DFT-LDA gives tetragonal CrFe2Pt (I-4m2) (remark: doubtful) a net magnetic moment of 2.21 μB/formula unit.
r2SCAN+rVV10 predicts that cubic CsUS3 (Pm-3m) has a net magnetic moment of 0.00 μB/formula unit.
DFT (r2SCAN) predicts that triclinic Cu5Sc3In2O10 (P-1) has a net magnetic moment of 0.00 μB/formula unit.
DFT (r2SCAN) predicts that wurtz-stannite Cu2HgSiS4 has a net magnetic moment of 0.00 μB/formula unit.